Simulation summary

formula & space group & method & mean hole mass [mₑ] \\
\hline
cubic Ba2 O6 Pt1 Ti1 & No. 225 & r2SCAN, averaged at 300 K, over all directions & 2.53 \\
KTlGeS3 & C2/m & r2SCAN+rVV10, averaged at 300 K & 1.12 \\